DFT results

We ran r2SCAN on tetragonal InCu2Lu2 (space group P4/mbm, No. 127) and found that its unit cell volume (Z = 2) is 196.6 Å³.
We ran MS0 on rhombohedral Ga2In2Sb3As (space group R3m, No. 160) and found that its unit cell volume (hexagonal axes) is 729.1 Å³ and its number of atoms in the cell is 24.
When antiperovskite Cu3PtN is calculated with r2SCAN, the unit cell volume (5 atoms) is 57.00 Å³ and the volume per atom is 11.40 Å³.
When hexagonal MoTiN2 (space group P63/mmc, No. 194) is calculated with PET-OMAD-S (machine-learned potential), the unit cell volume is 76.83 Å³, the number of atoms in the cell is 8 and the volume per atom is 9.604 Å³.
When rhombohedral RuTi4 (space group R-3m, No. 166) is calculated with PBEsol, the unit cell volume (hexagonal axes, Z = 3) is 232.0 Å³.
We ran PET-OMat-S (machine-learned potential) on tetragonal ScRhGeAl4 (space group P4/mmm, No. 123) and found that its unit cell volume (Z = 1) is 120.1 Å³.
We ran rev-vdW-DF2 on gray antimony (Sb) and found that its unit cell volume (hexagonal axes, 6 atoms) is 187.0 Å³ and its volume per atom is 31.17 Å³.
When trigonal NiPtRu2 (space group P3m1, No. 156) is calculated with PET-OMat-S (machine-learned potential), the unit cell volume (Z = 1) is 54.58 Å³ and the volume per atom is 13.64 Å³.
When cubic RuCaSrH6 (space group F-43m, No. 216) is calculated with PBEsol, the unit cell volume is 394.6 Å³ and the number of formula units Z is 4.
When tetragonal Sn7Ir2Ca (space group I4/mmm, No. 139) is calculated with PBEsol, the unit cell volume is 459.5 Å³ and the number of atoms in the cell is 20.
When orthorhombic Zr2CN (space group Pmmn, No. 59) is calculated with LDA, the unit cell volume is 97.13 Å³ and the number of atoms in the cell is 8.
When triclinic MnNaF3 (space group P1, No. 1) is calculated with r2SCAN, the unit cell volume is 393.0 Å³ and the number of formula units Z is 6.
We ran revPBE on fcc Ni and found that its unit cell volume (4 atoms) is 44.58 Å³.
When monoclinic WMoO4 (space group Pc, No. 7) is calculated with PBEsol, the unit cell volume is 131.3 Å³, the number of formula units Z is 2 and the volume per atom is 10.94 Å³.
When orthorhombic In4AuLiSr2 (space group Amm2, No. 38) is calculated with HSE06, the unit cell volume (Z = 2) is 419.7 Å³ and the volume per atom is 26.23 Å³.
We ran HSE06 on trigonal Si4CGe3 (space group P3m1, No. 156) and found that its unit cell volume is 147.5 Å³ and its number of atoms in the cell is 8.